- Ag2HgGeTe4 in I-4: DFT (LDA) unit cell volume (Z = 2) 486.3 Å³
- VO2F in C2/m: DFT (r2SCAN) unit-cell volume 208.6 Å³, number of formula units Z 4
- NbS2Br2 in C2/m: r2SCAN+D4 cell volume V 495.0 Å³, number of atoms in the cell 20
- C4SiGe3 in R3m: GFN1-xTB (tight binding) conventional cell volume (hexagonal axes) 314.2 Å³, number of formula units Z 3
- Ca4Fe4P4CN3 in I4mm: DFT (r2SCAN) cell volume 432.6 Å³, number of formula units Z 2
- InGaBSb3 in Cc: DFT (PBEsol) conventional cell volume (24 atoms) 623.1 Å³
- hR24-WB3: DFT (r2SCAN) unit-cell volume (hexagonal axes, Z = 6) 219.4 Å³
- ordered Ga0.75Al0.25N in P3m1: PET-OMat-S (machine-learned potential) unit cell volume (8 atoms) 91.76 Å³
- Mg3Sb2P4 in P-43m: DFT (r2SCAN) unit cell volume 229.9 Å³, number of atoms in the cell 9
- GeGaSbSe4 in I-4m2: PET-OMat-S (machine-learned potential) volume of the conventional unit cell 353.7 Å³, number of formula units Z 2
- NiAuPb2 in P-3m1: PET-MAD-S 1.6 (machine-learned potential) unit cell volume 87.45 Å³, number of atoms in the cell 4
- Zr2CrAu in Fm-3m: PET-OMat-S (machine-learned potential) cell volume (16 atoms) 298.0 Å³